r2SCAN predicts that AlAgZr (0001) (#187) (outermost layer half a plane of Zr, subsurface AgAl) has a Δz of surface Zr (positive away from the slab center) of -0.38 Å.
r²SCAN+U gives UCs2Cl2F4 (#12) an opposite-spin valence band edge below the VBM of 2.33 eV and an absolute difference between majority- and minority-spin CBM energies of 0.58 eV.
r²SCAN+rVV10 gives La3AsTe2 (#71) an EFG tensor eigenvalue Vzz for As of 4.66 ×10²¹ V/m², an EFG asymmetry (As) of 0.23, a modulus of the arsenic nuclear quadrupole coupling e²Qq/h of 35.1 MHz, a highest NQR transition frequency for As of 17.7 MHz, an EFG tensor eigenvalue Vzz for Te of -2.99 ×10²¹ V/m² and an EFG asymmetry (Te) of 0.54.
HSE06 + SOC predicts that electrons in CuMg14AlO16 (Pmmm) has a Seebeck coefficient α for a doping density of 1e+18/cm³ at room temperature of -362 μV/K, a Seebeck coefficient α for a doping density of 1e+19/cm³ at room temperature of -176 μV/K and a Seebeck coefficient α for a doping density of 1e+20/cm³ at room temperature of -51 μV/K.
r²SCAN with HSE06 band edges predicts that an interstitial H atom in In5Bi3S12 (#12) (growth conditions most conducive to defect formation) (remark: further charges may be stable) has a defect formation energy at the valence band maximum (q = +1) of -0.71 eV and a defect formation energy at the valence band maximum (q = -1) of 3.55 eV.
r2SCAN predicts that Fe4W3V9Sb2 (#44) has a calculated energy band gap of 0.00 eV.
GW (G0W0@HSE06) predicts that an In substitutional on Ta in wolframite-type TaScO4 (#13) (site fraction 1/8) has a calculated largest eigenvalue gap in the neighborhood of the Fermi level of 3.682 eV and a calculated occupied-unoccupied gap of 2.540 eV.
r²SCAN+rVV10 gives strontium titanate (100) on top of rhombohedral molybdenum disulfide (0001) a W_sep of 0.51 J/m², a closest atomic contact across the interface of 2.85 Å and an interfacial dipole energy of 0.25 eV.
r²SCAN+rVV10 shifted to the HSE06 gap gives NpO3F2 (C2/m) a refractive index n along [010] at λ = 589 nm of 1.73, a principal refractive index at 589 nm (axis inclined 32° to c) of 1.98 and a refractive index for 589 nm light polarised at an angle of 35° to the a-axis of 3.49.
r2SCAN gives InY5As4 (#63) an atomic volume of 25.4 Å³ per atom.
r²SCAN+rVV10 with HSE06 band edges gives F-43m GaAs(110) on I-42d CuInS2(110) a valence band discontinuity ΔEv (positive if higher in GaAs) of 0.59 eV and a conduction band discontinuity ΔEc (positive if higher in GaAs) of 0.71 eV.
r²SCAN+U gives Ti3MgLa4O12 (#2) an O 2p electron count per atom (filled states) of 4.9 and a centroid of the occupied O 2p PDOS (E_VBM = 0) of -4.88 eV.